DFT results

r²SCAN+rVV10 gives La5YSe6 (C2/m) a volume of the conventional unit cell (24 atoms) of 655.9 Å³. DFT (LDA) predicts that GeSi3 (P-4m2) has a unit cell volume of 81.30 Å³ and a number of atoms in the cell of 4. DFT (r2SCAN) predicts that WAlO4 (Imm2) has a volume of the unit cell of 484.9 Å³ and a number of formula units Z of 8. r²SCAN+rVV10 predicts that RbPd2Br5 (C2/c) has a volume of the unit cell (32 atoms) of 924.5 Å³. MACE-MPA-0 (machine-learned potential) gives MnIr5 (P2/m) a volume of the unit cell of 84.99 Å³ and a number of atoms in the cell of 6. DFT (PBEsol) predicts that Hf2TiNbN4 (I-4m2) has a unit-cell volume of 171.5 Å³ and a number of atoms in the cell of 16. hybrid DFT (HSE06) predicts that CsTlZnSiTe4 (C2/c) has a conventional cell volume of 2486 Å³ and a number of atoms in the cell of 64. PET-OMat-S (machine-learned potential) predicts that monoclinic NiP2 (C2/c) has a unit cell volume of 179.0 Å³, a number of formula units Z of 4 and a volume per atom of 14.92 Å³.